First-principles data

compound & symmetry & method & net magnetic moment μ [μ_B/atom] \\
\hline
RuBaSbO6 & P312, #149 & r²SCAN & 0.3 \\
InMn2Cd2BiTe4 & Imm2, #44 & r2SCAN+rVV10 & 0.0 \\